Calculated properties

Mn2ZnAl [P4/mmm, #123] / PBEsol / unit-cell volume (4 atoms): 51.04 Å³